triclinic C14H16N4O3 (space group P-1)
functional: r2SCAN with spin–orbit coupling
VB spin splitting: 0.00 meV
spin-splitting parameter α of the valence band: 0.00 eV Å
spin-splitting energy ΔE (CB): 0.00 meV
conduction-band spin-splitting coefficient α: 0.00 eV Å

orthorhombic GaGeTe3 (space group Cmc21)
functional: r2SCAN+rVV10
density of states at the Fermi energy including spin-orbit interaction: 0.44 per eV per atom

P-1 CaGe2O5(10-1) covered by R-3m MgCN2(11-20)
functional: r2SCAN+rVV10 with HSE06 band edges
VBM of MgCN2 relative to CaGe2O5: 1.86 eV
CBM of MgCN2 relative to CaGe2O5: 2.22 eV

FrMo2O6 (space group Fd-3m)
functional: r2SCAN meta-GGA
mean local plus induced spin moment per Mo atom: 0.50 μB

tetragonal SrLaY2Fe (space group P4/mmm)
functional: r2SCAN meta-GGA
Fermi-level density of states: 0.81 per eV per atom

tetragonal InAlSb2 (space group P-4m2)
functional: HSE06 hybrid DFT
heat of formation: -0.25 eV/atom

tetragonal Ba3SrTi4O12 (space group I4mm)
functional: GW (G₀W₀@r2SCAN)
renormalisation factor Z at the valence-band maximum: 0.73
quasiparticle weight at the conduction band minimum: 0.75
theoretical band gap with SOC: 3.56 eV

CdInBr3 (space group Pnma)
functional: HSE06 hybrid DFT
theoretical VBM–CBM gap: 2.67 eV